DFT results

barium tantalum oxynitride (space group P4/mmm, No. 123) was studied in r²SCAN, where its average QTAIM atomic volume of Ba equals 20.9 Å3, its average QTAIM atomic volume of Ta equals 9.4 Å3, its average QTAIM atomic volume of O equals 12.3 Å3 and its average QTAIM atomic volume of N equals 14.0 Å3.
Within r²SCAN, Ca3MnGa3Ge2 (space group P-62m) is found to have an average QTAIM atomic volume of Ca of 13.8 Å3, an average QTAIM atomic volume of Mn of 19.0 Å3, an average QTAIM atomic volume of Ga of 22.7 Å3 and an average QTAIM atomic volume of Ge of 29.1 Å3.
AgSeBr4 (space group C2/c, No. 15) was studied in r2SCAN+rVV10, where its average QTAIM atomic volume of Ag equals 19.3 Å3, its average QTAIM atomic volume of Se equals 20.2 Å3 and its average QTAIM atomic volume of Br equals 33.0 Å3.
Within r2SCAN+rVV10, C10H12N2O3S (space group P-1, No. 2) is found to have an average QTAIM atomic volume of C of 9.5 Å3, an average QTAIM atomic volume of H of 6.1 Å3, an average QTAIM atomic volume of O of 15.2 Å3, an average QTAIM atomic volume of N of 10.2 Å3 and an average QTAIM atomic volume of S of 30.4 Å3.
Within r²SCAN, In7Sn5 (space group Pmm2) is found to have an average QTAIM atomic volume of In of 26.1 Å3 and an average QTAIM atomic volume of Sn of 28.0 Å3.
Within r2SCAN+rVV10, BaLaAuTe2Se (space group Cmcm, No. 63) is found to have an average QTAIM atomic volume of Ba of 27.8 Å3, an average QTAIM atomic volume of La of 22.2 Å3, an average QTAIM atomic volume of Au of 26.2 Å3, an average QTAIM atomic volume of Te of 40.9 Å3 and an average QTAIM atomic volume of Se of 30.3 Å3.
K9Eu3Si12O32F2 (space group P-1) was studied in r²SCAN, where its average QTAIM atomic volume of K equals 20.6 Å3, its average QTAIM atomic volume of Eu equals 15.4 Å3, its average QTAIM atomic volume of Si equals 2.8 Å3, its average QTAIM atomic volume of O equals 17.5 Å3 and its average QTAIM atomic volume of F equals 20.5 Å3.
Within r2SCAN+rVV10, KLiAl2I8 (space group P-3, No. 147) is found to have an average QTAIM atomic volume of K of 27.7 Å3, an average QTAIM atomic volume of Li of 4.2 Å3, an average QTAIM atomic volume of Al of 6.8 Å3 and an average QTAIM atomic volume of I of 52.1 Å3.
Ca2Ag3AlGe4 (space group P-4m2) was studied in r²SCAN, where its average QTAIM atomic volume of Ca equals 14.6 Å3, its average QTAIM atomic volume of Ag equals 22.3 Å3, its average QTAIM atomic volume of Al equals 10.1 Å3 and its average QTAIM atomic volume of Ge equals 24.2 Å3.
YPbSn (space group Cmcm, No. 63) was studied in r²SCAN, where its average QTAIM atomic volume of Y equals 17.8 Å3, its average QTAIM atomic volume of Pb equals 31.4 Å3 and its average QTAIM atomic volume of Sn equals 33.5 Å3.
Within r²SCAN, BaMg6Au4 (space group P-6m2, No. 187) is found to have an average QTAIM atomic volume of Ba of 27.7 Å3, an average QTAIM atomic volume of Mg of 7.3 Å3 and an average QTAIM atomic volume of Au of 41.6 Å3.
TlHg3F7 (space group C2/m, No. 12) was studied in r²SCAN, where its average QTAIM atomic volume of Tl equals 27.4 Å3, its average QTAIM atomic volume of Hg equals 18.2 Å3 and its average QTAIM atomic volume of F equals 13.9 Å3.
Ti3CuN (space group Cmcm) was studied in r²SCAN, where its average QTAIM atomic volume of Ti equals 11.1 Å3, its average QTAIM atomic volume of Cu equals 20.5 Å3 and its average QTAIM atomic volume of N equals 11.5 Å3.
Within r²SCAN, Ba2Pd2Pt (space group Immm) is found to have an average QTAIM atomic volume of Ba of 25.6 Å3, an average QTAIM atomic volume of Pd of 23.2 Å3 and an average QTAIM atomic volume of Pt of 28.4 Å3.
BaFeNpO5 (space group C2/c) was studied in r2SCAN+U, where its average QTAIM atomic volume of Ba equals 24.5 Å3, its average QTAIM atomic volume of Fe equals 12.6 Å3, its average QTAIM atomic volume of Np equals 14.1 Å3 and its average QTAIM atomic volume of O equals 15.5 Å3.
Gd3Au3Bi4 (space group I-43d) was studied in r2SCAN+rVV10, where its average QTAIM atomic volume of Gd equals 18.9 Å3, its average QTAIM atomic volume of Au equals 25.9 Å3 and its average QTAIM atomic volume of Bi equals 30.7 Å3.